Calculations on Be(OH)2 (P212121) with r2SCAN yield a percent change of axes for 1 percent of volume (a) of 0.44, a percent change of axes for 1 percent of volume (b) of 0.36 and a percent change of axes for 1 percent of volume (c) of 0.20.

With r2SCAN, we obtain for C14 Mg2Y a percent change of axes for 1 percent of volume (a) of 0.33 and a percent change of axes for 1 percent of volume (c) of 0.33.

With r2SCAN, we obtain for lithium niobate-type GeO3Zn a percent change of axes for 1 percent of volume (a) of 0.28 and a percent change of axes for 1 percent of volume (c) of 0.45.

With r2SCAN, we obtain for ordered AgAlSe1.5S0.5 (C2) a percent change of axes for 1 percent of volume (a) of 0.32, a percent change of axes for 1 percent of volume (b) of 0.16 and a percent change of axes for 1 percent of volume (c) of 0.39.